{"compound": "Cd₅OS₄", "space_group": "I4̄m2, No. 119", "method": "r2SCAN+rVV10", "shear modulus [GPa]": 15, "Young's modulus [GPa]": 42}
{"compound": "Ca3SnF8", "space_group": "Pm-3m", "method": "a learned potential, harmonic, on a structure that the potential relaxed and DFT didn't", "lowest optical phonon at Γ (negative if imaginary) by a learned potential [cm⁻¹]": 101, "highest phonon at Γ without the LO shift by a learned potential [cm⁻¹]": 400, "lowest phonon among the waves that double the cell (negative if imaginary) by a learned potential [cm⁻¹]": -66, "most imaginary phonon (negative, or 0 if there is none) by a learned potential [cm⁻¹]": -66, "top of the phonon spectrum by a learned potential [cm⁻¹]": 455}